Formula, Space group, System, Functional, Remark, Result, experimental value
LiMnInF6, P42nm, -, r2SCAN+U, -, ΔE_hull 16 meV atom⁻¹; volumetric mass density 4.28 g/cm3, "LiMnInF6 (hexagonal, LiFeInF6 type): density 4.45 g/cm³ (X-ray density)"
SrReF6, R-3, -, HSE06 hybrid DFT, -, theoretical energy gap 4.25 eV, -
InGaO2, R-3m, -, r2SCAN meta-GGA, -, √⟨u_c²⟩ of In at 298 K 0.073 angstrom; √⟨u_⊥c²⟩ of In at 298 K 0.085 angstrom; √⟨u_c²⟩ of Ga at 298 K 0.069 angstrom; √⟨u_⊥c²⟩ of Ga at 298 K 0.059 angstrom; √⟨u_c²⟩ of O at 298 K 0.066 angstrom; √⟨u_⊥c²⟩ of O at 298 K 0.069 angstrom, -
MgCdTe2, Amm2, at a temperature of 300 K, r2SCAN+rVV10, -, median free path ℓ of the phonons that carry heat 51 nm; median group velocity of heat-carrying phonons 1.3 km/s; thermal-conductivity-weighted median phonon lifetime 41 ps, -
KV2(P2O7)2, P-1, -, r2SCAN+U, -, EFG tensor eigenvalue Vzz for K -2.12 ×10²¹ V/m²; electric field gradient asymmetry η at the potassium nucleus 0.67; abs(CQ) for K 3.08 MHz; K NQR frequency ν_NQR (highest line) 1.65 MHz; EFG tensor eigenvalue Vzz for V -6.62 ×10²¹ V/m²; electric field gradient asymmetry η at the vanadium nucleus 0.80, -
Sr2CN2F2, P-3m1, "ε_[1-100] = +1%, uniaxial", optPBE-vdW, -, theoretical smallest direct gap 3.577 eV, -
Ag7ZnGa2Sn2, Cmmm, -, r2SCAN meta-GGA, -, plasma frequency ωp 7.22 eV; root-mean-square Fermi velocity 11.1 ×10⁵ m/s; ρλ 10.8 ×10⁻¹⁶ Ω m²; minimum plasma frequency 6.67 eV; largest principal plasma frequency 8.04 eV; electrical resistivity times electron mean free path (ρ·λ) for transport along the best axis 9.00 ×10⁻¹⁶ Ω m², -
TiO2(B), C2/m, "F on O's site, site 4i at 0.13 0 0.5", r2SCAN with HSE06 band edges, further charges may be stable, free-to-bound emission linewidth at room temperature (hole capture in charge state 0) 0.62 eV, -
Cu2CrSnSe4, I-42m, -, GGA-PBEsol, -, net magnetic moment μ 0.35 Bohr magnetons per atom, -
Aurivillius-phase SrBi2Ta2O9, Cmc21, -, r2SCAN meta-GGA, -, Pugh ratio (K/G) 1.26; longitudinal sound velocity 4.54 km/s; shear-wave speed cs 2.82 km/s; average sound speed v_avg 3.11 km/s; Debye temp. 385 K; theoretical minimum κL 0.98 W/m-K, -
BaSr2Ga, P4mm, -, PET-OMAD-S (machine-learned potential), -, isotropic shear modulus μ (Hill approximation) 11.07 GPa; aggregate Young's modulus Y (VRH) 26.87 GPa; c11 34.28 GPa; c12 6.97 GPa; c13 9.92 GPa; c33 21.01 GPa, -
IrO(PO4), C2/c, -, r2SCAN meta-GGA, -, EFG tensor eigenvalue Vzz for P 0.67 ×10²¹ V/m², -
ScOI, C2/m, "(100) plane strained biaxially by -3%, remaining dimensions unchanged", DFT-LDA, -, theoretical smallest direct gap 1.941 eV, -
Al3BN4, Cm, electron carriers, HSE06+SOC, -, peak relaxation-time-normalized power factor at room temperature 8.7 ×10¹⁰ W/(m K² s); peak relaxation-time-normalized power factor at 600 K 28 ×10¹⁰ W/(m K² s); peak relaxation-time-normalized power factor at 900 K 53 ×10¹⁰ W/(m K² s), -
YMgAl4, P-3m1, -, r2SCAN meta-GGA, -, λ at the reflectance dip 600 nm; reflectance at the dip 65 %, -
WxCr1−xTe2 (x = 0.75), P63/mmc, random substitutional alloy, r2SCAN+rVV10, -, formation enthalpy -0.09 eV atom⁻¹, -
Be3SiB2, Ia-3, -, HSE06 hybrid DFT, -, theoretical energy gap 0.49 eV, -
CoPt2Pd2, I4/mmm, "(110) surface plane, 5.7 Å thick film", r2SCAN meta-GGA, -, net magnetic moment μ 0.75 Bohr magnetons per atom, -
Na5GaSn2, P21/m, 119Sn Mössbauer resonance, r2SCAN meta-GGA, -, mean isomer shift δ with respect to CaSnO3 or SnO2 2.04 mm/s, -
TiCrRh6, P4/mmm, -, r2SCAN meta-GGA, -, abs(CQ) for Cr 2.21 MHz; Cr NQR frequency ν_NQR (highest line) 1.10 MHz, -
Ca2Ge7O16, P-4b2, at 300 K, r2SCAN meta-GGA, -, third-order force as a percentage of the second-order force for classical thermal displacements 13; percentage of the inverse lifetime of heat-carrying phonons due to four-phonon collisions 16; off-diagonal contribution to lattice thermal conductivity in percent 24, -
InGaAsP, R3m, -, r2SCAN+rVV10, -, shear modulus μ 38.5 GPa; Young's modulus (Y) 97.6 GPa; Poisson's ratio ν 0.27; volumetric mass density 5.03 g/cm3; bulk modulus 70.2 GPa; AU 0.53, -
CrFeNi, I4mm, -, r2SCAN meta-GGA, -, plasma frequency ωp 2.02 eV; root-mean-square Fermi velocity 2.17 ×10⁵ m/s; ρλ 30.8 ×10⁻¹⁶ Ω m²; minimum plasma frequency 1.73 eV; largest principal plasma frequency 2.15 eV; electrical resistivity times electron mean free path (ρ·λ) for transport along the best axis 26.7 ×10⁻¹⁶ Ω m², -
InZr5S8, C2/m, -, r2SCAN meta-GGA, -, stiffness matrix element C11 99.3 GPa; stiffness matrix element C12 24.2 GPa; stiffness matrix element C13 39.9 GPa; stiffness matrix element C22 126 GPa; stiffness matrix element C23 43.7 GPa; stiffness matrix element C33 78.1 GPa, -